Computed values

- SnHfSi2O8 (space group Cmmm): r²SCAN density ρ 6.673 g cm⁻³, average nearest-neighbour interatomic distance 1.838 Å, unit-cell parameter a 6.309 Å, lattice constant b 6.460 Å, unit-cell parameter c 5.878 Å, mean Hf-site bond distance (CN = 6) 2.043 Å